Simulation summary

C2H8MgN2O4S2 (space group P2_1/c, no. 14), at a pressure of 8 GPa by r²SCAN+rVV10 => calculated minimum vertical band gap 4.112 eV
As2 Bi1 Ca3 H3 Zn3 (space group R3, no. 146) by r²SCAN+SOC => formation energy -0.68 eV per atom
Ir1 K3 O6 Rb2 (space group C2/m, no. 12) by DFT (r2SCAN) => d_NN(Ir–O) 1.90 Å, d_NN(K–O) 2.59 Å, d_NN(Rb–O) 2.78 Å
Ba1 La2 Se4 (space group I-42d, no. 122) by hybrid DFT (HSE06) => high-frequency dielectric constant 7.15, RI 2.67, birefringence 0.043, normal-incidence reflectance below the band gap 0.208, electronic polarizability 31.8 Å³ per formula unit
Mo5Ag (space group C2/m) by BEEF-vdW => DOS near E_F (about ±0.4 eV) 0.713 states/eV per atom
Ca2 O3 Zn1 (space group Cmc2_1, no. 36) by DFT (r2SCAN) (remark: signs depend on the cell's orientation) => purely electronic Pockels coefficient r33 -1.33 pm/V, purely electronic Pockels coefficient r13 -0.08 pm/V, purely electronic Pockels coefficient r51 -0.08 pm/V, purely electronic Pockels coefficient r23 -0.03 pm/V, purely electronic Pockels coefficient r42 -0.03 pm/V
Ce1 Sc1 Te4 Tl2 (space group P2/m, no. 10) by r²SCAN+rVV10 => magnetic moment 0.00 μB/atom
Pd6 Pt2 Zr1 (space group P4_2/mnm, no. 136) by DFT (r2SCAN) => interband part of Im ε(ω) at a photon energy of 3 eV 19, interband part of Im ε(ω) at a photon energy of 5 eV 6.5